We ran r2SCAN with HSE06 band edges on the PtGe/Ge(110) contact and found that its electron barrier is 0.682 eV and its hole barrier is -0.0293 eV. We ran r2SCAN with HSE06 band edges on CoAl on Ga2AsP(110) (remark: this method failed a lab check: a barrier's change between two contacts on one III–V crystal; this method failed a lab check: a barrier's change between two nitrides or other such compounds on Si or Ge) and found that its electron barrier is 0.89 eV and its hole barrier is 0.92 eV. When Be on c-BN(110) is calculated with r2SCAN with HSE06 band edges (remark: this method failed its lab check), the electron barrier is 2.94 eV and the hole barrier is 2.84 eV. We ran r2SCAN with hybrid band edges on amorphous Tm0.6Ga0.4O1.5 on InGaAs2 (remark: a learned potential made the glass; this method failed its lab check; 4f levels left out) and found that its electron barrier is 2.121 eV and its hole barrier is 2.596 eV.